Calculated properties

Hf2N3Sc [P-3m1] by PET-MAD corrected by r²SCAN, by thermodynamic integration → heat of fusion by a potential corrected by DFT 382.8 kJ/mol, ΔV_fus/V (interatomic potential with DFT correction) 27.8 %, melting point 3381 K